Simulation summary

compound	space group	method	remark	result
SrMgF4	P21	SCAN	-	unit-cell volume (Z = 12) 933.8 Å³; volume per atom 12.97 Å³
lithium selenogallate	I4/mcm	HSE06+D3	-	cell volume 314.6 Å³; number of atoms in the cell 16
SiSe2	I-42d	HSE06	-	volume of the unit cell (12 atoms) 318.5 Å³; volume per atom 26.54 Å³
KAgTe	P-6m2	LDA	-	cell volume (3 atoms) 89.16 Å³
Zr2Ga	I4/mcm	PBE+D3	-	cell volume V 236.8 Å³; number of atoms in the cell 12; volume per atom 19.73 Å³
Zr6RhSn	Pm-3	HSE06	-	volume of the conventional unit cell 167.9 Å³; number of formula units Z 1
AgUBr6	C2	r²SCAN+rVV10	-	unit cell volume 502.7 Å³; number of atoms in the cell 16; volume per atom 31.42 Å³
AuInGa2	P4/mmm	vdW-DF2	doubtful: it relaxed to a cell whose proportions differ from the given one's by over 8%	unit cell volume (4 atoms) 103.7 Å³
quicksilver	P6/mmm	LDA	-	cell volume V 68.48 Å³; number of atoms in the cell 3
Ru3Zn	P4/mmm	MACE-MPA-0 (machine-learned potential)	-	cell volume (Z = 1) 55.70 Å³; volume per atom 13.93 Å³
NaLaTi2S6	P4/mmm	MACE-MPA-0 (machine-learned potential)	-	volume of the unit cell (10 atoms) 214.1 Å³; volume per atom 21.41 Å³
Cd2SnSe3S	Cm	r2SCAN	-	volume of the conventional unit cell (14 atoms) 408.9 Å³
zinc-blende aluminum monophosphide	F-43m	PBEsol	-	unit-cell volume 164.3 Å³; number of formula units Z 4; volume per atom 20.53 Å³
LaRuFeSi2	I-4m2	MACE-MPA-0 (machine-learned potential)	-	unit-cell volume 171.8 Å³; number of formula units Z 2
BaCaYNbO6	F-43m	MACE-MPA-0 (machine-learned potential)	-	cell volume (Z = 4) 607.6 Å³; volume per atom 15.19 Å³
Sr2PdPtGe6	Amm2	r2SCAN	-	unit cell volume (20 atoms) 412.8 Å³